Computed values

TiVO$_4$ (space group Cmmm, #65) by RPBE -> cell volume (12 atoms) 127.1 Å³
ErOsB2 (space group Pnma) by DFT-r2SCAN -> unit cell volume 194.6 Å³, number of atoms in the cell 16, volume per atom 12.16 Å³
zirconium(IV) iodide (space group P$\bar{4}$3m, #215) by CHGNet 0.3.0+D3(BJ) (machine-learned potential) -> unit cell volume (Z = 1) 225.2 Å³
liberite (lithium beryllium silicate) by PBE+D3(BJ) -> unit cell volume 141.2 Å³, number of atoms in the cell 16
Mn2ThSe4 (space group I422) by DFT-r2SCAN -> conventional cell volume (Z = 2) 337.8 Å³
ZrWSe$_3$Te (space group P3m1, #156) by r²SCAN+rVV10 -> unit cell volume (Z = 1) 144.4 Å³
Ti$_3$Mo (space group Fm$\bar{3}$m, #225) by EAM (force field) -> unit cell volume 274.8 Å³, number of atoms in the cell 16, volume per atom 17.18 Å³
LaScPt2Ga2 (space group P-3m1) by DFT-PBEsol -> unit cell volume (6 atoms) 116.3 Å³